Calculated properties

WNi$_2$ (P6/mmm, #191) by DFT (LDA) -> volume of the conventional unit cell 35.05 Å³, number of atoms in the cell 3
CaAuAl (Pnma, #62) by DFT (r2SCAN) -> volume of the conventional unit cell (12 atoms) 254.9 Å³
CeCrP$_2$N$_6$ (C2/c, #15) by DFT (r2SCAN) -> volume of the conventional unit cell (Z = 4) 424.4 Å³
Cs2PbF6 (P-3m1) by DFT (r2SCAN) -> volume of the conventional unit cell (Z = 1) 178.9 Å³